Calculations on La<sub>Ba</sub> in Ba<sub>5</sub>V<sub>3</sub>O<sub>12</sub>F in P6<sub>3</sub>/m (4f position, fractional coordinates 1/3, 2/3, 0.0) with r²SCAN with HSE06 band edges (remark: further charges may be stable) yield a zero-phonon line (ZPL) for hole capture at q = 0 of 4.78 eV, a structural relaxation energy after a defect of charge 0 captures a hole of 0.42 eV, a mean phonon energy of the q → q + 1 hole-capture transition with q = 0 of 76 meV, a S (Huang–Rhys, lower bound) for h⁺ capture at q = 0 of 5.5 and a photoluminescence peak energy for radiative recombination of a valence-band hole with the defect in charge state 0 of 4.36 eV.